Computed values

Q: What does r2SCAN give for CaSnWO6 (P-31c)?
A: The Sn 5s electron count per atom (filled states) is 0.6, the DOS-weighted average of E − E_VBM over occupied Sn 5s states is -5.80 eV, the Sn 5p electron count per atom (filled states) is 0.8, the DOS-weighted average of E − E_VBM over occupied Sn 5p states is -3.63 eV, the W 5d electron count per atom (filled states) is 3.0 and the DOS-weighted average of E − E_VBM over occupied W 5d states is -3.89 eV.

Task: estimate the r2SCAN+rVV10 result for Br4 Cl3 Cs3 Sn2 (Immm).
Answer: Cs 5p electron count per atom (filled states) 6.0, DOS-weighted average of E − E_VBM over occupied Cs 5p states -9.05 eV, Sn 5s electron count per atom (filled states) 1.9, DOS-weighted average of E − E_VBM over occupied Sn 5s states -5.98 eV, Sn 5p electron count per atom (filled states) 1.5 and Br 4p electron count per atom (filled states) 5.6

Q: What does r2SCAN give for FeCuP (P4/nmm)?
A: The Fe 3d electron count per atom (filled states) is 7.0, the centre of gravity of the occupied Fe 3d states with respect to the Fermi energy is -2.41 eV, the Cu 3d electron count per atom (filled states) is 9.7, the centre of gravity of the occupied Cu 3d states with respect to the Fermi energy is -3.31 eV, the P 3p electron count per atom (filled states) is 3.9 and the centre of gravity of the occupied P 3p states with respect to the Fermi energy is -5.18 eV.

Task: estimate the r2SCAN+rVV10 result for C12H14Br2CdN2 (P2_1/c).
Answer: C 2p electron count per atom (filled states) 2.9, DOS-weighted average of E − E_VBM over occupied C 2p states -4.85 eV, Br 4p electron count per atom (filled states) 5.7 and DOS-weighted average of E − E_VBM over occupied Br 4p states -1.11 eV

Q: What does r2SCAN give for F4 In1 Sn1 (P-1)?
A: The Sn 5p electron count per atom (filled states) is 0.7, the DOS-weighted average of E − E_VBM over occupied Sn 5p states is -6.22 eV, the F 2p electron count per atom (filled states) is 5.6 and the DOS-weighted average of E − E_VBM over occupied F 2p states is -5.18 eV.

Q: What does r2SCAN+U give for Fe3 H6 K1 O14 Se2 (R-3m)?
A: The Se 4p electron count per atom (filled states) is 1.4, the DOS-weighted average of E − E_VBM over occupied Se 4p states is -6.36 eV, the O 2p electron count per atom (filled states) is 5.0 and the DOS-weighted average of E − E_VBM over occupied O 2p states is -3.36 eV.

Q: What does r2SCAN give for Ge2 Ir1 Sc3 (Pnma)?
A: The Ge 4p electron count per atom (filled states) is 3.3 and the centre of gravity of the occupied Ge 4p states with respect to the Fermi energy is -2.67 eV.

Task: estimate the r2SCAN result for Au3 La5 (P6_3/mcm).
Answer: La 5d electron count per atom (filled states) 2.3, centre of gravity of the occupied La 5d states with respect to the Fermi energy -1.65 eV, La 4f electron count per atom (filled states) 0.1, centre of gravity of the occupied La 4f states with respect to the Fermi energy -1.72 eV, Au 5d electron count per atom (filled states) 9.5 and centre of gravity of the occupied Au 5d states with respect to the Fermi energy -5.05 eV

Task: estimate the r2SCAN result for N4 Nb2 Y1 (Cmcm).
Answer: Y 4d electron count per atom (filled states) 1.4, centre of gravity of the occupied Y 4d states with respect to the Fermi energy -4.36 eV, Nb 4d electron count per atom (filled states) 3.0, centre of gravity of the occupied Nb 4d states with respect to the Fermi energy -4.94 eV, N 2p electron count per atom (filled states) 4.1 and centre of gravity of the occupied N 2p states with respect to the Fermi energy -4.33 eV

Q: What does r2SCAN+U+rVV10 give for Cl5 Fe1 Rb1 Tl1 (C2/c)?
A: The Rb 4p electron count per atom (filled states) is 6.0, the DOS-weighted average of E − E_VBM over occupied Rb 4p states is -8.96 eV, the Tl 6s electron count per atom (filled states) is 1.9, the DOS-weighted average of E − E_VBM over occupied Tl 6s states is -2.94 eV, the Tl 6p electron count per atom (filled states) is 0.7 and the Fe 3d electron count per atom (filled states) is 5.8.

Task: estimate the r2SCAN result for C1 Ce1 Mo2 Si2 (P4/mmm).
Answer: Si 3p electron count per atom (filled states) 2.7, centre of gravity of the occupied Si 3p states with respect to the Fermi energy -3.50 eV, C 2p electron count per atom (filled states) 3.1 and centre of gravity of the occupied C 2p states with respect to the Fermi energy -4.25 eV

Task: estimate the r2SCAN+rVV10 result for Ga1 Ge1 Sb1 (P-3m1).
Answer: Ga 4s electron count per atom (filled states) 1.1, centre of gravity of the occupied Ga 4s states with respect to the Fermi energy -6.90 eV, Ga 4p electron count per atom (filled states) 2.1, centre of gravity of the occupied Ga 4p states with respect to the Fermi energy -3.54 eV, Ge 4s electron count per atom (filled states) 1.4 and centre of gravity of the occupied Ge 4s states with respect to the Fermi energy -9.28 eV

Q: What does r2SCAN give for RbK2NpO5 (Immm)?
A: The Rb 4p electron count per atom (filled states) is 6.0, the DOS-weighted average of E − E_VBM over occupied Rb 4p states is -9.66 eV, the K 3p electron count per atom (filled states) is 6.0, the DOS-weighted average of E − E_VBM over occupied K 3p states is -12.23 eV, the Np 6d electron count per atom (filled states) is 1.8 and the DOS-weighted average of E − E_VBM over occupied Np 6d states is -3.14 eV.

Q: What does r2SCAN give for Au6 Cu1 Zn2 (C2/m)?
A: The Cu 3d electron count per atom (filled states) is 9.8, the centre of gravity of the occupied Cu 3d states with respect to the Fermi energy is -2.56 eV, the Au 5d electron count per atom (filled states) is 9.8, the centre of gravity of the occupied Au 5d states with respect to the Fermi energy is -4.78 eV, the Zn 3d electron count per atom (filled states) is 10 and the centre of gravity of the occupied Zn 3d states with respect to the Fermi energy is -7.77 eV.

Task: estimate the r2SCAN+U result for Br1 Mn1 O2 Sr1 (Cmcm).
Answer: Mn 3d electron count per atom (filled states) 4.9, DOS-weighted average of E − E_VBM over occupied Mn 3d states -2.70 eV, O 2p electron count per atom (filled states) 5.1, DOS-weighted average of E − E_VBM over occupied O 2p states -1.98 eV, Br 4p electron count per atom (filled states) 5.7 and DOS-weighted average of E − E_VBM over occupied Br 4p states -1.20 eV

Task: estimate the r2SCAN result for La3 Mg2 Pd4 (C2/m).
Answer: La 5d electron count per atom (filled states) 2.2, centre of gravity of the occupied La 5d states with respect to the Fermi energy -2.04 eV, La 4f electron count per atom (filled states) 0.2, centre of gravity of the occupied La 4f states with respect to the Fermi energy -2.16 eV, Pd 4d electron count per atom (filled states) 9.4 and centre of gravity of the occupied Pd 4d states with respect to the Fermi energy -3.25 eV

Q: What does r2SCAN+rVV10 give for Cs9 In1 O4 (I4/mcm)?
A: The Cs 5p electron count per atom (filled states) is 5.9, the centre of gravity of the occupied Cs 5p states with respect to the Fermi energy is -10.55 eV, the In 5s electron count per atom (filled states) is 0.6, the centre of gravity of the occupied In 5s states with respect to the Fermi energy is -5.77 eV, the In 5p electron count per atom (filled states) is 0.9 and the centre of gravity of the occupied In 5p states with respect to the Fermi energy is -4.05 eV.

Task: estimate the r2SCAN+rVV10 result for C17H16O3 (Pc).
Answer: C 2p electron count per atom (filled states) 2.8, DOS-weighted average of E − E_VBM over occupied C 2p states -5.22 eV, H 1s electron count per atom (filled states) 0.7, DOS-weighted average of E − E_VBM over occupied H 1s states -5.81 eV, O 2p electron count per atom (filled states) 4.3 and DOS-weighted average of E − E_VBM over occupied O 2p states -4.92 eV

Q: What does r2SCAN give for BEL (La2Be2O5) (C2/c)?
A: The La 5d electron count per atom (filled states) is 1.1, the DOS-weighted average of E − E_VBM over occupied La 5d states is -2.52 eV, the La 4f electron count per atom (filled states) is 0.2, the DOS-weighted average of E − E_VBM over occupied La 4f states is -1.66 eV, the O 2p electron count per atom (filled states) is 4.9 and the DOS-weighted average of E − E_VBM over occupied O 2p states is -2.15 eV.

Q: What does r2SCAN+rVV10 give for C22H16Cd2N6O8 (P-1)?
A: The N 2p electron count per atom (filled states) is 3.3, the DOS-weighted average of E − E_VBM over occupied N 2p states is -4.81 eV, the H 1s electron count per atom (filled states) is 0.7 and the DOS-weighted average of E − E_VBM over occupied H 1s states is -6.25 eV.

Q: What does r2SCAN give for Ca2 K1 Np1 O6 (R3)?
A: The O 2p electron count per atom (filled states) is 4.8 and the DOS-weighted average of E − E_VBM over occupied O 2p states is -1.66 eV.

Q: What does r2SCAN+rVV10 give for I6 In2 K1 Rb3 (C2/m)?
A: The In 5p electron count per atom (filled states) is 0.9, the I 5p electron count per atom (filled states) is 5.6 and the DOS-weighted average of E − E_VBM over occupied I 5p states is -1.58 eV.

Q: What does r2SCAN give for Au1 Ba2 In3 Pd4 (P-4m2)?
A: The In 5s electron count per atom (filled states) is 1.4, the centre of gravity of the occupied In 5s states with respect to the Fermi energy is -5.56 eV, the In 5p electron count per atom (filled states) is 2.1 and the centre of gravity of the occupied In 5p states with respect to the Fermi energy is -2.44 eV.

Q: What does r2SCAN+rVV10 give for Gd1 Rb1 S1 Te1 (R3m)?
A: The Rb 4p electron count per atom (filled states) is 6.0, the DOS-weighted average of E − E_VBM over occupied Rb 4p states is -11.19 eV, the Gd 5d electron count per atom (filled states) is 1.8, the Gd 4f electron count per atom (filled states) is 7.1, the DOS-weighted average of E − E_VBM over occupied Gd 4f states is -4.94 eV and the Te 5s electron count per atom (filled states) is 1.7.

Q: What does r2SCAN+U give for BiCuF6 (R-3)?
A: The F 2p electron count per atom (filled states) is 5.6 and the DOS-weighted average of E − E_VBM over occupied F 2p states is -2.84 eV.

Q: What does r2SCAN+rVV10 give for RbInGa2Cl8 (P-3)?
A: The Rb 4p electron count per atom (filled states) is 6.0, the DOS-weighted average of E − E_VBM over occupied Rb 4p states is -9.70 eV, the In 5s electron count per atom (filled states) is 2.0, the DOS-weighted average of E − E_VBM over occupied In 5s states is -1.57 eV, the In 5p electron count per atom (filled states) is 0.7 and the Ga 4s electron count per atom (filled states) is 0.9.

Task: estimate the r2SCAN result for Hf5 N6 Nb1 (C2/m).
Answer: Hf 5d electron count per atom (filled states) 2.3, centre of gravity of the occupied Hf 5d states with respect to the Fermi energy -5.10 eV, Nb 4d electron count per atom (filled states) 3.8, centre of gravity of the occupied Nb 4d states with respect to the Fermi energy -3.32 eV, N 2p electron count per atom (filled states) 4.1 and centre of gravity of the occupied N 2p states with respect to the Fermi energy -6.00 eV

Task: estimate the r2SCAN result for Au2 Cu1 La2 (C2/m).
Answer: La 5d electron count per atom (filled states) 2.2, centre of gravity of the occupied La 5d states with respect to the Fermi energy -2.37 eV, La 4f electron count per atom (filled states) 0.2, centre of gravity of the occupied La 4f states with respect to the Fermi energy -2.25 eV, Cu 3d electron count per atom (filled states) 9.7 and centre of gravity of the occupied Cu 3d states with respect to the Fermi energy -2.99 eV

Q: What does r2SCAN give for MgZr2In (I4/mmm)?
A: The Zr 4d electron count per atom (filled states) is 3.3, the centre of gravity of the occupied Zr 4d states with respect to the Fermi energy is -1.34 eV, the In 5s electron count per atom (filled states) is 1.2, the centre of gravity of the occupied In 5s states with respect to the Fermi energy is -6.04 eV, the In 5p electron count per atom (filled states) is 2.8 and the centre of gravity of the occupied In 5p states with respect to the Fermi energy is -2.24 eV.

Task: estimate the r2SCAN result for Eu1 Ge3 Pt1 (I4mm).
Answer: Eu 5d electron count per atom (filled states) 1.7, centre of gravity of the occupied Eu 5d states with respect to the Fermi energy -3.97 eV, Eu 4f electron count per atom (filled states) 6.8, centre of gravity of the occupied Eu 4f states with respect to the Fermi energy -0.46 eV, Pt 5d electron count per atom (filled states) 8.9 and centre of gravity of the occupied Pt 5d states with respect to the Fermi energy -4.30 eV

Task: estimate the r2SCAN result for Ba8Au5 (C2/m).
Answer: Ba 5p electron count per atom (filled states) 6.0, centre of gravity of the occupied Ba 5p states with respect to the Fermi energy -14.55 eV, Au 5d electron count per atom (filled states) 9.9 and centre of gravity of the occupied Au 5d states with respect to the Fermi energy -4.84 eV

Task: estimate the r2SCAN+U result for CaFeCmO4 (Cmc2_1).
Answer: Fe 3d electron count per atom (filled states) 5.7, DOS-weighted average of E − E_VBM over occupied Fe 3d states -5.66 eV, Cm 6d electron count per atom (filled states) 1.3, occupied Cm 6d band center relative to the VBM -3.20 eV, Cm 5f electron count per atom (filled states) 7.1 and occupied Cm 5f band center relative to the VBM -1.37 eV